the iron cobalt germanide FeCo6Ge3 (No. 11) was studied in r²SCAN, where its 4p-projected electron count per Ge site in the occupied bands equals 3.0 and its occupied Ge 4p band centre relative to EF equals -5.10 eV.

the lanthanum titanium oxide La4Ti3O12 (No. 148) was studied in r²SCAN, where its ΔEf equals -3.66 eV atom⁻¹.